Simulation summary

r²SCAN run on GaPdY2 in #74 finished: volume of the conventional unit cell (16 atoms) = 370.6 Å³
PBEsol run on S2Zr in #29 finished: volume of the conventional unit cell = 233.1 Å³, number of atoms in the cell = 12